Q: What does DFT (r2SCAN) give for Cu3ZrSe4 in P-43m?
A: The E_f is -0.63 eV atom⁻¹.

Task: estimate the r2SCAN+U result for the random-alloy phase of LaTi0.375Sc0.625O3 in Pnma.
Answer: E_f -3.79 eV atom⁻¹